Calculated properties

| crystal | space group | theory | remark | result |
|---|---|---|---|---|
| BiLiO2 | Ibam, orthorhombic | r2SCANh | - | total magnetic moment 0.00 μB per formula unit |
| Mg7Sc | P-43m, cubic | r2SCAN meta-GGA | - | total magnetic moment per formula unit 0.00 μB |
| LaMg2Bi2 | P-3m1 | DFT (PBEsol) | - | magnetic moment per formula unit 0.00 μB |
| lawrencite (FeCl2) | R-3m, rhombohedral | DFT-LDA | in its own antiferromagnetic order | net magnetic moment 0.00 μB/formula unit |
| RhRu2 | Cmcm, orthorhombic | r2SCAN meta-GGA | - | total magnetic moment 0.00 μB per formula unit |
| CoFeMn2 | Immm, orthorhombic | r2SCAN meta-GGA | another spin order may be lower | total spin moment 10.86 μB/formula unit |
| Sr3MnN3 | Cmcm | N12 | - | total magnetic moment per formula unit 0.00 μB |
| ZnLa2Sb4 | P-4m2, tetragonal | r2SCAN meta-GGA | - | total magnetic moment 0.00 μB per formula unit |
| alpha-CaSiN2 | - | r2SCAN+rVV10 | - | magnetic moment per formula unit 0.00 μB |
| ZnNiFe2N | P4/mmm, tetragonal | SOGGA | another spin order may be lower | total spin moment 3.74 μB/formula unit |
| Sc4Ir2In5 | P2/m | r2SCAN meta-GGA | - | net magnetic moment 0.00 μB per formula unit |
| Mn2Mg3O7 | Cmc2_1, orthorhombic | r2SCAN+U | - | net moment 6.0 μB/formula unit |